Simulation summary

According to PBEsol+DMFT, FeHfMnSn2 (I-4m2, No. 119) has a largest long-lived d-shell local moment in the paramagnetic state of 3.229 μ_B and a maximum equal-time d-shell moment of 3.429 μ_B.